{"compound": "Ag3VO4", "space_group": "Pmn21", "method": "r²SCAN", "cell volume [Å³]": 235.0, "number of atoms in the cell": 16, "volume per atom [Å³]": 14.69}